Q: What does r²SCAN give for trigonal barium tetragermanate (space group P321, No. 150) (calculated at 300 K)?
A: The a-axis κph within one 100 nm crystallite is 1.7 W m-1 K-1, the intragrain lattice thermal conductivity along b for a grain size of 100 nm is 1.7 W m-1 K-1 and the lattice thermal conductivity along the c axis within a single 100 nm grain is 4.8 W m-1 K-1.

Q: What does r²SCAN give for monoclinic ReBa2LiN4 (space group P21/m, No. 11) (calculated at 300 K)?
A: The a-axis κph within one 100 nm crystallite is 1.8 W m-1 K-1, the intragrain lattice thermal conductivity along b for a grain size of 100 nm is 3.0 W m-1 K-1 and the lattice thermal conductivity along the c axis within a single 100 nm grain is 1.7 W m-1 K-1.

Task: estimate the r2SCAN+rVV10 result for rhombohedral SnBi2Te4 (space group R-3m, No. 166) (calculated at 300 K).
Answer: a-axis κph within one 100 nm crystallite 1.2 W m-1 K-1, intragrain lattice thermal conductivity along b for a grain size of 100 nm 1.2 W m-1 K-1 and lattice thermal conductivity along the c axis within a single 100 nm grain 0.42 W m-1 K-1

Task: estimate the r²SCAN result for monoclinic calcium pyrotantalate (space group C2/m, No. 12) (calculated at 300 K).
Answer: a-axis κph within one 100 nm crystallite 4.1 W m-1 K-1, intragrain lattice thermal conductivity along b for a grain size of 100 nm 2.8 W m-1 K-1 and lattice thermal conductivity along the c axis within a single 100 nm grain 3.2 W m-1 K-1